| crystal | space group | method | ε_inf | minimum optical phonon frequency at q = 0 [cm^-1] | highest zone-centre phonon wavenumber with the longitudinal-optical (LO) correction [cm^-1] | average polar-mode frequency ⟨ω⟩ [cm^-1] |
|---|---|---|---|---|---|---|
| Ca₂MgGaN₃ (calcium magnesium gallium nitride) | #8 | r²SCAN | 5.66 | 161 | 727 | 287 |